Mn2FeGeN (P4/mmm, #123)
functional: r²SCAN
remark: metallic, and in good metals electrons carry most of the heat
B/G: 1.83
compressional wave velocity: 5.43 km/s
transverse speed of sound: 3.05 km/s
Debye-averaged speed of sound: 3.40 km/s
T_Debye: 439 K
amorphous limit of the lattice thermal conductivity: 1.2 W m-1 K-1

RbLaMgBr6 (P-31c)
functional: HSE06
calculated bandgap: 5.48 eV

Ca2CuF6 (Cmce, #64)
functional: r²SCAN
F rms displacement from equilibrium along a, ⟨u_a²⟩^(1/2), at 298 K: 0.111 Å
root mean square displacement (RMSD) of F along the crystallographic b axis at 298 K: 0.107 Å
u_rms,∥c(F, 298 K): 0.107 Å

Ti2NiPdCu2Ga2 (P-4m2, #115)
functional: r²SCAN
mean atomic volume: 13.5 Å³/atom

FeCoAlGe (F-43m)
functional: r²SCAN
unscreened intraband plasma energy: 3.56 eV
lowest plasmon energy ħω_pl: 20.36 eV
solar absorptance of an opaque sample: 49 %
fraction of daylight transmitted by a 10-nm-thick film: 28 %
interband ε2 averaged over 800–2500 nm: 24

CaCo2Ga (R-3m, #166)
functional: r²SCAN
L*: 75
redness (a*): 1
CIE b*: 3
CIELAB chroma: 3

ScIrO4 (P2_1/c, #14)
functional: r2SCAN+DMFT at 600 K, paramagnetic
DMFT quasiparticle mass enhancement m*/mb: 1.44
Sommerfeld coefficient γ per formula unit from DMFT: 18.2 mJ/(mol K²)
DMFT instantaneous local magnetic moment: 1.565 μB
local magnetic moment at long times in dynamical mean-field theory: 0.53 μB
paramagnetic DMFT band gap: 0.0 eV

C7H7LaN2O8 (P-1, #2)
functional: r2SCAN + spin-orbit coupling
valence-band spin-splitting energy: 0.00 meV
valence-band spin-splitting coefficient α: 0.00 eV Å
conduction band spin-splitting energy: 0.00 meV
spin-splitting coefficient αCB: 0.00 eV Å

AgHg2AlTe4 (I-42m, #121), temperature: 600, bands: hse06, carriers: electrons, doping: 19
functional: AMSET without the carriers' screening of phonons (r2SCAN's bands fitted to HSE06's, with spin-orbit coupling)
thermoelectric power from AMSET for 10¹⁹ electrons/cm³ at 600 K: -107 μV K⁻¹
(S²σ)_max (n-type, T = 600 K, AMSET): 3.6 μW/(cm K²)
maximum n-type power factor along the best axis at 600 K (AMSET): 3.8 μW/(cm K²)
best-to-worst-axis S²σ ratio at 600 K from AMSET, at the electron concentration that maximizes the best-axis S²σ: 1.2
maximum n-type thermoelectric figure of merit at 600 K for an assumed κL: 0.18

sinoite (Si2ON2), Si-on-N antisite defect
functional: HSE06
remark: further charges may be stable
emission bandwidth at room temperature for electron capture by a center of charge 0: 0.68 eV

Y2ZrAu6 (C2/m, #12)
functional: r²SCAN
enthalpy of formation: -0.74 eV per atom

C10H12Br4CoN2 (P-1, #2)
functional: r2SCAN+rVV10
number of 2p electrons per carbon atom in filled states: 2.6
occupied C 2p band centre relative to the VBM: -5.86 eV
number of 4p electrons per bromine atom in filled states: 5.6
occupied Br 4p band centre relative to the VBM: -2.01 eV

CaZnSi2 (Cmcm, #63)
functional: r²SCAN
magnitude of the Zn quadrupole coupling constant: 6.73 MHz
highest pure quadrupole resonance frequency of zinc: 1.97 MHz

Sn2IrO6 (P2_1/c, #14)
functional: r2SCAN+rVV10
density ρ: 8.40 g/cm3
energy relative to competing phases: 41 meV/atom
cohesive energy of the solid: 5.10 eV per atom

Co2HfIn (P4/mmm)
functional: r²SCAN
maximum sphere-projected spin moment: 1.36 μB

Y2W2O9 (P-1, #2)
functional: r²SCAN
electron effective mass at 24° from the normal to the ac plane: 2.8 m₀
conduction-band effective mass at 17° from the c axis: 5.4 m₀
effective mass of electrons at an angle of 16° to [110]: 22 m₀

Fe6Ge5 (C2/m, #12), at a temperature of 300 K
functional: r²SCAN
remark: metallic, and in good metals electrons carry most of the heat; the lattice part leaves out scattering by electrons, so may be too high
phononic part of the thermal conductivity for heat flow along the crystallographic a axis: 3.0 W m-1 K-1
b-axis lattice thermal conductivity: 2.8 W m-1 K-1
c-axis lattice thermal conductivity: 2.3 W m-1 K-1

LaZn3Ge2 (C2/m, #12)
functional: r²SCAN
number of 5d electrons per lanthanum atom in filled states: 2.3
La 5d-band center vs. EF (occupied states): -2.88 eV
number of 4f electrons per lanthanum atom in filled states: 0.2
La 4f-band center vs. EF (occupied states): -1.67 eV
number of 3d electrons per zinc atom in filled states: 10
Zn 3d-band center vs. EF (occupied states): -8.09 eV

Al2(CN2)3 (R-3c), (01-12) surface
functional: r²SCAN
surface ionisation energy: 6.83 eV

(B3P4H16)(BF4) (P2_1/m, #11), (11-1) face
functional: r2SCAN+rVV10
surface energy σ: 0.16 J m⁻²

Rb2WO2F4 (C2/m, #12)
functional: r²SCAN
principal EFG component Vzz at the Rb site: 1.09 ×10²¹ V/m²
electric field gradient asymmetry η at the rubidium nucleus: 0.54
magnitude of the Rb quadrupole coupling constant: 3.53 MHz
highest pure quadrupole resonance frequency of rubidium: 1.85 MHz
principal EFG component Vzz at the W site: -103 ×10²¹ V/m²
electric field gradient asymmetry η at the tungsten nucleus: 0.07

TiVSi4 (C2/m, #12), (001) face, 7.1 Å thick
functional: GAM
density of states within about 0.2 eV of the Fermi energy: 0.387 states/eV per atom

zinc-blende GaSb (F-43m), Sn on Ga's site
functional: HSE06
remark: further charges may be stable
trap level Et − Ev (0/+): 0.87 eV
trap depth Ec − Et (0/+): 0.00 eV

Ti6CO3N2 (C2/m, #12)
functional: r²SCAN
bulk modulus B: 248 GPa

La2CuAg2 (Amm2)
functional: r²SCAN
ħω_p: 3.83 eV
√⟨v_F²⟩: 4.68 ×10⁵ m/s
λ × ρ0: 16.3 ×10⁻¹⁶ Ω m²
minimum unscreened plasma frequency: 3.60 eV
plasma frequency along the direction where it is highest: 3.98 eV
product of bulk resistivity and mean free path (ρ0λ) along the optimal axis: 15.1 ×10⁻¹⁶ Ω m²

Dy3Co3Cu (Cmcm, #63)
functional: r²SCAN
rigidity modulus: 34 GPa
E-modulus: 90 GPa

ZrMn2C2 (P-3m1, #164)
functional: r²SCAN
C11: 359 GPa
C12: 158 GPa
C13: 159 GPa
C33: 394 GPa
C44: 175 GPa
C14: -7.6 GPa

La3YSe6 (R-3, #148)
functional: r2SCAN+rVV10
ΔE(VB1–VB2): 0.00 eV

LiCrP2O7 (P2_1, #4)
functional: r2SCAN+U shifted to the HSE06 gap
direct absorption edge (α = 1 μm⁻¹): 4.89 eV
calculated absorption threshold measured from the band-gap energy: 0.22 eV
direct absorption edge (α = 10 μm⁻¹): 6.09 eV
direct optical absorption coefficient α at λ = 589 nm: 0.00 per μm
theoretical maximum power conversion efficiency of a 0.5 μm thick solar cell from direct absorption: 0.0 %

Y12MgCo6 (Im-3, #204)
functional: r²SCAN
mean atoms-in-molecules (AIM) basin volume for Y: 21.3 Å³
mean atoms-in-molecules (AIM) basin volume for Mg: 40.6 Å³
mean atoms-in-molecules (AIM) basin volume for Co: 26.7 Å³

Tl4CaTe3 (I4/mcm, #140)
functional: HSE06
calculated bandgap: 0.50 eV

Cs2Y2PaSe6 (C2/m, #12), at a temperature of 600 K
functional: r2SCAN+rVV10
lattice component of thermal conductivity (κl): 0.77 W m-1 K-1
lattice thermal conductivity κ_pure of isotopically pure material: 0.77 W m-1 K-1
lattice thermal conductivity of a polycrystal with 100 nm grains: 0.66 W m-1 K-1
phonon thermal diffusivity Dph: 0.65 mm²/s
ρc_v: 1.18 MJ/(m³ K)
anharmonic phonon line width in % of frequency (heat-capacity-weighted average): 3.9